{"compound": "tetragonal MgNb3Ru4", "space_group": "I4/mmm", "method": "r²SCAN", "4d orbital population per Nb atom (occupied states)": 4.0, "centroid of the occupied Nb 4d PDOS (E_F = 0) [eV]": -3.54, "4d orbital population per Ru atom (occupied states)": 7.4, "centroid of the occupied Ru 4d PDOS (E_F = 0) [eV]": -3.31}
{"compound": "tetragonal PrOBr", "space_group": "P4/nmm", "system": "O-site vacancy", "method": "DD-RSH-CAM", "remark": "further charges may be stable; 4f levels left out", "(+/2+) charge transition level above the VBM [eV]": 3.11, "(+/2+) charge transition level below the CBM [eV]": 3.31, "(0/+) charge transition level above the VBM [eV]": 4.05, "(0/+) charge transition level below the CBM [eV]": 2.37}
{"compound": "orthorhombic Ru3PdAl4", "space_group": "Pmmm", "method": "PET-MAD-S 1.6 (machine-learned potential)", "Voigt–Reuss–Hill shear modulus [GPa]": 111.8, "isotropic Young's modulus in the Voigt–Reuss–Hill (VRH) scheme [GPa]": 281.4, "Poisson's ratio ν_H in the Hill approximation": 0.259, "speed of sound (longitudinal, polycrystalline) [km/s]": 6.548, "isotropic aggregate V_S [km/s]": 3.735, "Debye temperature derived from elastic moduli [K]": 520.2}
{"compound": "r-BN", "method": "r²SCAN+rVV10", "electron effective mass m_n* (density of states) [mₑ]": 1.6, "CB effective density of states at 300 K [cm⁻³]": 5.1e+19, "m_h* [mₑ]": 0.94, "hole DOS effective mass [mₑ]": 6.1, "hole effective density of states (Nv) at 300 K [cm⁻³]": 3.8e+20}
{"compound": "CaAgSn", "space_group": "P-6m2", "method": "r²SCAN", "Im ε_inter at ħω = 0.5 eV": 14, "Im ε_inter at ħω = 0.75 eV": 5.4, "Im ε_inter at ħω = 1 eV": 0.66, "Im ε_inter at ħω = 1.25 eV": 3.5, "Im ε_inter at ħω = 1.5 eV": 4.3, "Im ε_inter at ħω = 2 eV": 26}
{"compound": "tetragonal RuO2(110) deposited on orthorhombic YGe3(010)", "method": "r²SCAN+rVV10", "ideal work of separation [J/m^2]": 3.47, "minimum interfacial distance [Å]": 2.14, "work function difference (RuO2 minus YGe3) [eV]": 2.77}
{"compound": "MnRuGe", "space_group": "P-62m", "method": "r²SCAN", "modulus of rigidity [GPa]": 79.3, "elastic modulus (E) [GPa]": 206, "Poisson's coefficient ν": 0.30, "mass density [g/cm^3]": 8.80, "bulk modulus [GPa]": 168, "universal anisotropic index": 0.44}
{"compound": "monoclinic CsNd(SeO3)2", "space_group": "C2/c", "method": "r²SCAN", "valence-band separation E_v1 − E_v2 [eV]": 0.00}
{"compound": "tetragonal CaMgAgGaSe4", "space_group": "I-4", "method": "MS2", "electron effective mass m* [mₑ]": 0.19}
{"compound": "orthorhombic V3W2Mo3", "space_group": "Immm", "method": "r²SCAN", "avg. Bader charge (V) [e]": 0.64, "avg. Bader charge (W) [e]": -0.45, "avg. Bader charge (Mo) [e]": -0.34}
{"compound": "Y3Ag3Zn8", "space_group": "Immm", "method": "r²SCAN", "avg. Bader charge (Y) [e]": 1.67, "avg. Bader charge (Ag) [e]": -0.54, "avg. Bader charge (Zn) [e]": -0.42}
{"compound": "tetragonal Fe2Sb", "space_group": "I4/mmm", "method": "r²SCAN", "density of electronic states at ε_F [per eV per atom]": 0.43}
{"compound": "orthorhombic BaGe2O5", "space_group": "Cmce", "system": "H at an interstitial site", "method": "HSE", "(0/+) charge transition level above the VBM [eV]": 3.88, "(0/+) charge transition level below the CBM [eV]": 0.02}
{"compound": "triclinic BiNiO(AsO4)", "space_group": "P-1", "system": "(0 0 1)-oriented surface, top layer half a plane of BiO, then half a plane of BiO and O", "method": "r²SCAN+U", "vertical relaxation of surface bismuth (negative towards the centre of the slab) [Å]": -0.61, "vertical relaxation of surface oxygen (negative towards the centre of the slab) [Å]": -0.27}
{"compound": "SnPtS2Te2", "space_group": "P3m1", "method": "r²SCAN+D3(BJ)", "volume [Å^3/atom]": 25.3}
{"compound": "tetragonal Sc2HfAlC", "space_group": "P4/mmm", "method": "DFT-LDA", "N(E) within ~0.2 eV of E_F [states/eV per atom]": 0.376}